First-principles data

## V2S5 (space group Fdd2), (311) surface
DFT-r2SCAN results
remark: perhaps lowered by a distortion
surface formation energy: 0.08 J m⁻²